DFT results

HSE run on monoclinic VSbO₅ in #15 finished: unit cell volume (28 atoms) = 404.6 Å³, volume per atom = 14.45 Å³
DFT-LDA run on trigonal Al₃Ga₅Se₈ in #156 finished: unit-cell volume = 378.0 Å³, number of formula units Z = 1, volume per atom = 23.63 Å³
r2SCAN+rVV10 run on rhombohedral CaTlSeI in #160 finished: unit cell volume (hexagonal axes) = 401.0 Å³, number of formula units Z = 3
PET-OMat-S (machine-learned potential) run on monoclinic SnSi₄ in #12 finished: cell volume = 460.5 Å³, number of formula units Z = 4, volume per atom = 23.02 Å³
r2SCAN+U+rVV10 run on FeCr2Cl6 in Pnnm finished: cell volume V (18 atoms) = 391.0 Å³, volume per atom = 21.72 Å³
MACE-MPA-0 (machine-learned potential) run on monoclinic PtPdSr₂As₂ in #7 finished: volume of the unit cell (12 atoms) = 287.0 Å³
r²SCAN run on orthorhombic Os₃Ni₂Hf₃B₂ in #65 finished: unit cell volume (Z = 2) = 268.2 Å³
GGA-PBEsol run on Pd4In3Sn2 in C2/m finished: unit cell volume = 351.5 Å³, number of atoms in the cell = 18, volume per atom = 19.53 Å³
SCAN run on tetragonal KLiSO₄ in #82 finished: cell volume = 216.6 Å³, number of atoms in the cell = 14
BLYP run on Hf2Ge in I4/mcm finished: unit cell volume = 242.1 Å³, number of atoms in the cell = 12, volume per atom = 20.18 Å³
r²SCAN run on tetragonal Ga₂GeTe₄ in #119 finished: conventional cell volume = 384.2 Å³, number of formula units Z = 2
r2SCAN+U+rVV10 run on Ti(OH)4 in Fdd2 finished: cell volume V (72 atoms) = 523.4 Å³
r²SCAN run on orthorhombic MoRbF₄ in #36 finished: cell volume V = 422.6 Å³, number of atoms in the cell = 24
GGA-PBEsol run on Sc3Ti3FeSb2 in P-62m finished: cell volume V (Z = 1) = 173.0 Å³, volume per atom = 19.22 Å³
GGA-PBEsol run on orthorhombic WSnO₅ in #26 finished: unit-cell volume (14 atoms) = 223.9 Å³, volume per atom = 15.99 Å³
r2SCAN+rVV10 run on rhombohedral VCr₂GaO₆ in #146 finished: unit cell volume (hexagonal axes, Z = 3) = 291.0 Å³